DFT results

Ag4Br3I [Pm-3m] / PBE0 / unit-cell volume (8 atoms) 206.8 Å³
Ti2Ni2GeSi [P2_1/m] / DFT-PBE / unit-cell volume 163.6 Å³ / number of formula units Z 2